Within r2SCAN, the 237Np Mössbauer parameters of YRhNpO₆ [#163] is found to have a neptunium isomer shift referenced to NpAl₂ of -57 mm/s.
Within r2SCAN, the 237Np Mössbauer parameters of Rb₃NpO₄ [#13] is found to have a neptunium isomer shift referenced to NpAl₂ of -31 mm/s.